Calculations on Th6RuTe2 (space group P-62m) with r2SCAN+rVV10 yield a real part of the dielectric function at 633 nm of -16 and an Im(ε) at 633 nm of 22.

Calculations on Sc6AsTe3Se2 (space group C2/m) with r2SCAN meta-GGA yield an Im ε_inter at ħω = 3 eV of 5.3 and an Im ε_inter at ħω = 5 eV of 8.4.